Computed values

Q: What does r2SCAN with HSE06's shift give for melt-quenched amorphous Hf-Al-Zr-Sc-O (cation ratio Hf:Al:Zr:Sc = 61:25:9:5) (remark: a learned potential made the glass)?
A: The calculated Tauc gap is 5.365 eV and the refractive index at 633 nm is 2.029.

Task: estimate the r2SCAN with HSE06's shift result for melt-quenched amorphous Si₃₄.₅Al₃O₄₀.₆N₂₁.₉ (remark: a learned potential made the glass).
Answer: calculated Tauc gap 5.48 eV and refractive index at 633 nm 1.695